Calculated properties

r2SCAN gives CaYPd4In2 (space group P-6m2) a bare Drude plasma energy of 5.31 eV, a minimum Drude plasma frequency over polarization directions of 3.88 eV, a ħω of the lowest plasmon of 10.87 eV, a plasmonic quality factor −ε1/ε2 at 633 nm of 0.70, an αs (opaque sample) of 34 % and a T_lum (film thickness 10 nm) of 45 %.
HISS gives orthorhombic PtZr (space group Pmma) a density of electronic states g(E) within roughly 0.2 eV on either side of the Fermi level of 0.552 states/eV per atom and a Fermi velocity averaged over the Fermi surface of 5.183 10⁵ m/s.
r2SCAN predicts that the (0 0 1) surface plane of monoclinic Er3LaS6 (space group P2_1/m) (S termination above ErS) has a surface formation energy of 0.97 J/m2.
r²SCAN+rVV10 gives cubic cesium hexabromostannate(IV) (T = 300 K) a lattice thermal conductivity (kL) of 0.50 W/(m K), an isotopically pure lattice thermal conductivity of 0.50 W/(m K), a polycrystalline lattice thermal conductivity (100 nm grain size) of 0.44 W/(m K), a lattice thermal diffusivity (D_lat) of 0.43 mm²/s, a CV per unit volume of 1.16 MJ/(m³ K) and an anharmonic phonon linewidth as a percentage of phonon frequency (weighted by heat capacity) of 5.6.
r2SCAN gives KMgP3O9 (space group R3) a ΔEf of -2.56 eV per atom.
r²SCAN0 gives rhombohedral CCa8F48Pt7 (space group R-3) a total magnetic moment per atom of 0.00 μB/atom.
r²SCAN+rVV10 gives C12H9BrN2O2S (space group P-1) a formation energy relative to the convex hull of 297 meV atom⁻¹, a crystal binding energy relative to isolated atoms of 5.05 eV per atom and a ρ_calc of 1.88 g/cc.
r2SCAN gives cubic MoPtTiV (space group F-43m) a dNN(Ti–Mo) of 2.68 Å, a dNN(V–Mo) of 2.68 Å and a dNN(V–Pt) of 2.68 Å.
r2SCAN predicts that hexagonal O2Sc2Se (space group P6_3/mmc) has a total (electronic + ionic) dielectric constant of 17.4.
r²SCAN shifted to the HSE06 gap predicts that rhombohedral N8Sm5Tb3 (space group R-3m) has a n∞ of 3.44, a high-frequency dielectric constant of 11.8, a refractive index at a wavelength of 589 nm of 2.78, a long-wavelength birefringence of 0.005, a birefringence at 589 nm of 0.001 and a direct absorption edge (α = 1 μm⁻¹) of 0.84 eV.
r2SCAN gives orthorhombic KOCN (potassium isocyanate) (space group Ima2) an incompressibility of 25 GPa.
r²SCAN + spin-orbit coupling gives holes in hexagonal YGaO3 (space group P63cm) a max. power factor/τ (T = 300 K) of 28 ×10¹⁰ W/(m K² s).
r2SCAN gives tetragonal Al3CuY (space group I4mm) a spectral position of the reflectivity minimum of 410 nm and a reflectance at the dip minimum of 56 %.
r²SCAN+rVV10 gives rhombohedral GeIn4MgSe8 (space group R3m) a shear modulus of 16.7 GPa, a Young's modulus E of 45.9 GPa, a transverse contraction ratio of 0.37, a ρ_calc of 5.42 g/cc, a modulus of hydrostatic compression of 58.7 GPa and a universal elastic anisotropy (AU) of 2.2.
r2SCAN gives tetragonal GeLaRu2Si (space group I4mm) ((001) biaxial strain, ε = +0.75%) a V/N of 18.5 Å^3/atom.
HSE06 predicts that PtGeSe3 (space group C2/m) has a calculated minimum direct band gap of 1.40 eV, a bandgap calculated with spin–orbit coupling (SOC) of 1.34 eV and a calculated direct band gap with SOC of 1.34 eV.